| compound | symmetry | method | remark | result |
|---|---|---|---|---|
| Re(0001) contact on Sm2O2Se(01-11) | - | r2SCAN+rVV10 with HSE06 band edges | this method failed a lab check: a barrier's change between two metals on one substrate; 4f levels left out | n-SBH 1.10 eV; p-SBH 1.87 eV |
| C2H14Mn2N2O10P2 | P1 | r2SCAN+U+rVV10 | - | E_hull 42 meV per atom; density ρ 2.44 g/cc |
| MgCN2 | R-3m | DFT (LDA) | - | calculated Eg 3.54 eV |
| Li2Co(PO4)F | Pnma, orthorhombic | r2SCAN+U | - | magnetization M 0.00 μB/atom |